Simulation summary

triclinic CsSeO4 in P-1 by DFT-PBEsol → lowest zone-center optical phonon frequency (negative if imaginary) 33.96 cm^-1, one-third of the trace of the high-frequency dielectric tensor 2.601, orientationally averaged refractive index in the long-wavelength limit 1.613
tetragonal Fe3Ni4Al in I4/mmm by DFT (r2SCAN) → Fe–Ni nearest-neighbor distance 2.49 angstrom, Ni–Al nearest-neighbor distance 2.49 angstrom